Computed values

ScVRh4Ga2 [P4/mmm]
functional: r²SCAN + SOC
net spin magnetization: 0.19 T

Ca<sub>2</sub>Ag<sub>5</sub>Au<sub>4</sub> [Fmmm]
functional: r2SCAN
real part ε<sub>1</sub> of the complex permittivity for 633 nm light: -12
optical dielectric constant (imaginary part, 633 nm): 12

YMgInSe<sub>3</sub> [Cmcm]
functional: r²SCAN+rVV10
remark: has imaginary modes; without LO-TO splitting
highest Γ-point phonon frequency: 353 cm-1

Lu<sub>6</sub>As<sub>2</sub>PSb<sub>3</sub> [C2/m]
functional: HSE12
calculated band gap E<sub>g</sub>: 0.00 eV